First-principles data

We ran LDA on W2Co3Ag3 in Amm2 (remark: doubtful: it includes the strain energy of another functional's geometry) and found that its energy of formation is 0.53 eV/atom.
We ran r2SCAN on Pt2 Rh1 Sn4 in R-3m, no. 166 and found that its energy of formation is -0.49 eV/atom.
We ran optPBE-vdW on Mg2 N3 Ta1 in C2/m, no. 12 and found that its energy of formation is -1.28 eV/atom.
When Bi4 Cu1 Ge1 Ir7 Se8 Te3 in R3, no. 146 is calculated with r2SCAN, the energy of formation is -0.33 eV/atom.
We ran r2SCAN on As2 Ti3 Zr1 in I4mm, no. 107 and found that its energy of formation is -1.00 eV/atom.
We ran r2SCAN on Cl6 Cu1 K1 Mn1 in P312, no. 149 and found that its energy of formation is -1.30 eV/atom.
When Tl2Sn(PO4)2 in P-3 is calculated with r2SCAN, the energy of formation is -2.01 eV/atom.
We ran BEEF-vdW on In2 Pd3 Sc1 in P4/mmm, no. 123 and found that its energy of formation is -0.64 eV/atom.
We ran r2SCAN on As1 Sb1 Sc4 Te2 in P2/m, no. 10 and found that its energy of formation is -1.36 eV/atom.
We ran r²SCAN+U on Fe1 O6 Ru1 Sn1 in P42nm, no. 102 and found that its energy of formation is -1.55 eV/atom.
When Au3 In1 Sb2 in I4/mmm, no. 139 is calculated with r2SCAN, the energy of formation is -0.10 eV/atom.
We ran r2SCAN on Ag2CdSiSe2Te2 in Pc and found that its energy of formation is -0.32 eV/atom.
When Pd1 Pt2 Sr6 in P-31m, no. 162 is calculated with HSE06 (remark: doubtful: it includes the strain energy of another functional's geometry), the energy of formation is -0.61 eV/atom.
When CsSm2Ag3Te5 in Cmcm is calculated with r²SCAN+rVV10, the energy of formation is -1.07 eV/atom.
We ran r2SCAN on Co4 V1 Zn3 in P4/mmm, no. 123 and found that its energy of formation is -0.04 eV/atom.
When Al1 Ga2 Sb1 Se3 in Cm, no. 8 is calculated with SCAN+rVV10 (remark: doubtful: it includes the strain energy of another functional's geometry), the energy of formation is -0.53 eV/atom.
When Ca1 Rh1 Si1 in P4/nmm, no. 129 is calculated with rVV10 (remark: doubtful: it includes the strain energy of another functional's geometry), the energy of formation is -0.77 eV/atom.
When K3 Po2 in C2/c, no. 15 is calculated with r²SCAN+rVV10, the energy of formation is -0.97 eV/atom.
We ran r²SCAN+U on F1 Li2 O2 V1 in P63/mmc, no. 194 and found that its energy of formation is -2.67 eV/atom.
When BaSrC3 in P21/m is calculated with r2SCAN, the energy of formation is -0.13 eV/atom.
When C1 O1 Zr2 in P4/mmm, no. 123 is calculated with r²SCAN+rVV10, the energy of formation is -1.97 eV/atom.
When Po1 S14 Ti6 in R-3, no. 148 is calculated with HSE06+D3, the energy of formation is -1.19 eV/atom.
We ran LDA on Ba1 Bi2 Si1 in Cmcm, no. 63 and found that its energy of formation is -0.34 eV/atom.
We ran r²SCAN+rVV10 on PtIn6Bi2 in P-62m and found that its energy of formation is -0.14 eV/atom.
We ran PBEsol on Na1 P1 Pt3 in P4/nmm, no. 129 and found that its energy of formation is -0.44 eV/atom.
We ran PBEsol on Ag3GeF7 in R3m and found that its energy of formation is -1.51 eV/atom.
When La2 N1 P1 in P2/c, no. 13 is calculated with r2SCAN, the energy of formation is -1.58 eV/atom.
We ran r²SCAN+rVV10 on Br1 Cl1 O1 Pa1 in R3m, no. 160 and found that its energy of formation is -2.71 eV/atom.
When Al5 As3 In2 N4 in R3m, no. 160 is calculated with MACE-MPA-0 (machine-learned potential) (remark: doubtful: it relaxed to a cell whose proportions differ from the given one's by over 8%), the energy of formation is -0.60 eV/atom.
We ran r2SCAN on α-SmB3O6 and found that its energy of formation is -2.97 eV/atom.
We ran PBEsol on Bi1 Br6 Cd1 Cs1 in P312, no. 149 and found that its energy of formation is -1.17 eV/atom.
When TiCoPtZn in I-4m2 is calculated with PBEsol, the energy of formation is -0.57 eV/atom.